Calculated properties

| crystal | space group | theory | remark | magnetic moment [μB per formula unit] |
|---|---|---|---|---|
| Na₄WSe₄S | P4/nmm | DFT-r2SCAN | - | 0.00 |
| Na₄V₇NiO₁₆ | Pm | DFT-r2SCAN | another spin order may be lower | 11.00 |
| PrCu₂Ge₂ | I4/mmm | DFT-r2SCAN | other calculations of this phase find no net moment | 2.30 |
| Re₅Si₃ | I4/mcm | DFT-r2SCAN | - | 0.00 |